Computed values

Calculations on Ga2Te5 (C2/m) with r²SCAN with independent particles and HSE06's gap, where absorption reaches 1 per μm (remark: by direct transitions alone, 0.50 eV above the indirect gap) yield a photon energy at α = 1 × 10⁴ cm⁻¹ of 1.19 eV.